Compound & Symmetry & System & Functional & Largest La–ligand distance in the first coordination shell [Å] & Lattice strain perpendicular to the (100) planes [%] \\
\hline
LaAg5Se4 & C2/m & +1.6% equibiaxial strain in (100) & r2SCAN & 3.092 & -1.666 \\